Calculated properties

Ge4TeSe3 (R3m, No. 160); PET-OMAD-S (machine-learned potential); mean linear thermal expansion coefficient at 300 K: 20.59 10⁻⁶/K; mean Grüneisen parameter at 300 K: 1.245; heat capacity at constant pressure at 300 K: 198.32 J/(mol K); entropy at 298.15 K: 335.04 J/(mol K)
CsCaBi (P4/nmm); ab initio molecular dynamics (r2SCAN, at a learned potential's melting point); heat of fusion by ab initio dynamics: 75.6 kJ/mol; volume of the crystal at the calculated melting point, by ab initio dynamics: 52.93 Å³ per atom; density of the melt at the calculated melting point, by ab initio dynamics: 3.46 g/cm³; density of states at the Fermi level of the melt at the calculated melting point, by ab initio dynamics: 0.26 per eV and atom
WNbS4 (P-6m2, No. 187); PBEsol+DMFT; electronic heat capacity coefficient γ: 6.924 mJ/(mol K²)
Mn3Ga2Al2 (C2/m); r2SCAN; energy above hull: 37 meV/atom; cohesive energy: 3.45 eV/atom; states at Fermi level: 0.38 per eV per atom; unenhanced Sommerfeld coefficient: 6.30 mJ/(mol K²); density: 6.01 g/cm³
Pd6Ag3Ge (P2_1/m, No. 11); r2SCAN; energy above hull: 19 meV/atom; cohesive energy: 3.91 eV/atom; states at Fermi level: 0.38 per eV per atom; unenhanced Sommerfeld coefficient: 8.9 mJ/(mol K²); density: 10.98 g/cm³
non-crystalline Si–Al–Zr–O (19.5 at.% Si, 12.8 at.% Al, 3.2 at.% Zr and 64.5 at.% O); r2SCAN+rVV10 (remark: a learned potential made the glass); vibrational entropy at 300 K: 1.76 k_B per atom; zero-point energy: 96.6 meV/atom
YAgIn (P63/mmc); r2SCAN; energy above hull: 24 meV/atom; cohesive energy: 3.62 eV/atom; states at Fermi level: 0.56 per eV per atom; unenhanced Sommerfeld coefficient: 3.93 mJ/(mol K²); density: 7.34 g/cm³
K3Pt2O4 (Cmcm, No. 63); r2SCAN; vibrational entropy (50 K): 30.6 J/(mol K); vibrational entropy (100 K): 90.0 J/(mol K); vibrational entropy (200 K): 186.3 J/(mol K); vibrational entropy (298 K): 258.3 J/(mol K); vibrational entropy (600 K): 401.4 J/(mol K); vibrational entropy (1000 K): 512.1 J/(mol K)